{"compound": "alpha-pentatantalum trisilicide", "space_group": "I4/mcm", "method": "revTPSS", "unit-cell volume [Å³]": 498.9, "number of formula units Z": 4}
{"compound": "Cr2Co", "space_group": "Fd-3m", "method": "r2SCAN+rVV10", "unit cell volume [Å³]": 267.1, "number of formula units Z": 8, "volume per atom [Å³]": 11.13}
{"compound": "Ni3Si4", "space_group": "R-3m", "method": "r2SCAN", "volume of the conventional unit cell (hexagonal axes, Z = 3) [Å³]": 268.0}
{"compound": "Sc3AuGa2", "space_group": "P4/mmm", "method": "PBEsol", "unit-cell volume [Å³]": 110.8, "number of atoms in the cell": 6}
{"compound": "ScC2", "space_group": "P6/mmm", "method": "HSE06", "unit-cell volume (Z = 1) [Å³]": 24.68}
{"compound": "indium", "space_group": "Pm-3n", "method": "rMS-RPBEl", "volume of the conventional unit cell [Å³]": 216.7, "number of atoms in the cell": 8, "volume per atom [Å³]": 27.09}
{"compound": "alpha-CO", "space_group": "P213", "method": "LDA", "cell volume [Å³]": 136.2, "number of formula units Z": 4, "volume per atom [Å³]": 17.03}
{"compound": "lead dioxide", "space_group": "Pnma", "method": "HSE06", "unit cell volume [Å³]": 157.5, "number of formula units Z": 4}